{"compound": "trigonal K2GeF6", "system": "arsenic atom occupying a germanium lattice site (As_Ge), under the most favorable growth conditions for the defect", "method": "r2SCAN with HSE06 band edges", "remark": "further charges may be stable", "formation energy for E_F in the middle of the band gap [eV]": -0.38}